Task: estimate the PET-MAD-S 1.6 (machine-learned potential) result for trigonal In6P2As3Sb (P3m1).
Answer: energy of formation -0.32 eV/atom

Task: estimate the r²SCAN+rVV10 result for the PtSn2 (111) [Fm-3m]/Ti (0001) [P63/mmc] interface.
Answer: work of separation 2.76 J/m², shortest distance across 2.59 Å and contact potential -0.375 eV

Q: What does DFT-r2SCAN give for Cu15Au4Ge (P4/mmm)?
A: The interband ε2 (0.5 eV) is 108, the interband ε2 (0.75 eV) is 37, the interband ε2 (1 eV) is 16, the interband ε2 (1.25 eV) is 9.5, the interband ε2 (1.5 eV) is 7.2 and the interband ε2 (2 eV) is 9.2.

Task: estimate the DFT-PBEsol result for cubic YLaCd4 (F-43m).
Answer: lowest optical phonon at the zone centre (negative if imaginary) 60.67 cm⁻¹, electron-phonon coupling constant λ 0.538 and electrons' mean free path at 300 K 3.903 nm